Computed values

| Formula | Theory | Remark | Result |
|---|---|---|---|
| Pmn21 Cu2CdGeS4(010) on R-3m Bi2Te2Se(0001) | r2SCAN+rVV10 | - | W<sub>sep</sub> 0.27 J m-2; minimum distance across the interface d<sub>min</sub> 3.48 Å; interfacial dipole energy 0.06 eV |
| Pm-3m LuMg(111) on R3m ZrCl2(0001) | r2SCAN+rVV10 | this method failed a lab check: work of separation | W<sub>sep</sub> 0.47 J m-2 |
| Zn (0001)/Rb<sub>2</sub>HgO<sub>2</sub> (001) interface | r2SCAN+rVV10 | this method failed a lab check: work of separation | W<sub>sep</sub> 0.28 J m-2 |
| Ag (110)/Sr<sub>2</sub>SnS<sub>4</sub> (010) interface | r2SCAN+rVV10 | this method failed a lab check: work of separation | W<sub>sep</sub> 0.72 J m-2 |
| ZnTe (110)/AlP (110) interface | r2SCAN+rVV10 | - | W<sub>sep</sub> 0.512 J m-2; minimum distance across the interface d<sub>min</sub> 2.35 Å; interfacial dipole energy -0.0199 eV |
| BaCO<sub>3</sub> (001)/BaZnOS (010) interface | r2SCAN+rVV10 | - | W<sub>sep</sub> 0.28 J m-2; minimum distance across the interface d<sub>min</sub> 3.21 Å; interfacial dipole energy -0.12 eV |
| GeS<sub>2</sub> (001)/NaH (100) interface | r2SCAN+rVV10 | - | W<sub>sep</sub> 0.20 J m-2; minimum distance across the interface d<sub>min</sub> 2.86 Å; interfacial dipole energy 0.20 eV |
| Pm-3m YMg(111) on P6/mmm CoSn(0001) | r2SCAN+rVV10 | - | W<sub>sep</sub> 3.52 J m-2; minimum distance across the interface d<sub>min</sub> 2.77 Å; work function of YMg minus that of CoSn -1.95 eV |